Within r2SCAN+rVV10, BaThSb2 in R-3m, #166 is found to have a mean atomic volume of 37.5 Å3/atom. Within r²SCAN, CaLaCo4B4 in P4/mmm is found to have an electric field gradient Vzz at Ca of -3.62 ×10²¹ V/m², an EFG asymmetry parameter η at the Ca site of 0.00, a magnitude of e²qQ/h at the Ca site of 3.57 MHz, a highest pure quadrupole resonance frequency of calcium of 0.766 MHz, an electric field gradient Vzz at La of -25.0 ×10²¹ V/m² and an EFG asymmetry parameter η at the La site of 0.00. Gd(TeO3)Br in Pnma was studied in r²SCAN, where its enthalpy of formation equals -2.20 eV per atom. Hf3CoPd2Zn3 in P-62m, #189 was studied in r²SCAN, where its average atomic basin volume of hafnium from Bader analysis equals 14.3 Å3, its average atomic basin volume of cobalt from Bader analysis equals 17.0 Å3, its average atomic basin volume of palladium from Bader analysis equals 20.2 Å3 and its average atomic basin volume of zinc from Bader analysis equals 15.5 Å3. The H interstitial (H(i)) in perovskite potassium trifluoromagnesate in Pm-3m, #221 was studied in r2SCAN with HSE06 band edges, where its free-to-bound emission linewidth at 300 K (hole capture in charge state 0) equals 1.24 eV. Within r²SCAN, Y7S8 in Fm-3m, #225 is found to have an average imaginary part of the interband relative permittivity (800–2500 nm) of 5.2. Within HSE, Cr on the In site (Cr(In)) in a-InGaZnO4 (mean across sites) (remark: this method failed its lab check; a learned potential made the glass) is found to have a (+1/+3) transition level above the valence band of 0.57 eV and a (+1/+3) transition level below the conduction band of 2.13 eV. Within GGA-PBEsol, ordered Hf0.5Ti0.5GeSi in C2, #5 is found to have an intrinsic resistivity at 300 K of 13.1 uOhm cm. BaPd2Au3 in P6/mmm, #191 was studied in r²SCAN, where its optical dielectric constant (real part, 633 nm) equals -4.0 and its ε2 at 633 nm equals 14. Within r2SCAN+rVV10, Na3GeTe3 in P2_1/c, #14 is found to have an electron effective mass along b of 0.43 m₀, a me* (⊥ bc) of 0.47 m₀ and a conduction-band effective mass along c of 1.5 m₀. svyatoslavite (CAS2) was studied in r²SCAN, where its E_hull equals 4 meV per atom, its cohesive energy equals 6.42 eV per atom and its mass density equals 2.70 g cm⁻³. In the lab, it shows a density of 2.7 g/cm³ (svyatoslavite, monoclinic). Within r²SCAN, strontium digallide (SrGa2) in Imma, #74 is found to have an electric field gradient Vzz at Sr of 2.98 ×10²¹ V/m², an EFG asymmetry parameter η at the Sr site of 0.05, a magnitude of e²qQ/h at the Sr site of 22.0 MHz, a highest pure quadrupole resonance frequency of strontium of 3.66 MHz, an electric field gradient Vzz at Ga of -1.26 ×10²¹ V/m² and an EFG asymmetry parameter η at the Ga site of 0.17. Within r2SCAN+U, AgBiCuF6 in C2/c is found to have a calculated direct band gap of 1.64 eV and a calculated energy gap including spin-orbit interaction of 1.58 eV. Within r2SCAN on a learned potential's paths, migration of the Mg interstitial in karrooite (magnesium dititanate) in Cmcm, #63 (ion charge: 2, path: the easiest) is found to have an activation energy for migration of 0.96 eV. Within r2SCAN+rVV10, CaAgBiCl6 in P-31c, #163 is found to have an Ag 4d electron count per atom (filled states) of 9.9, a centre of gravity of the occupied Ag 4d states with respect to the top of the valence band of -1.44 eV, a Bi 6s electron count per atom (filled states) of 2.0, a centre of gravity of the occupied Bi 6s states with respect to the top of the valence band of -9.38 eV, a Bi 6p electron count per atom (filled states) of 1.8 and a Cl 3p electron count per atom (filled states) of 5.6. Within r²SCAN, Ti(TeO3)2 in P2_1/c, #14 is found to have a mean atomic volume of 15.3 Å3/atom.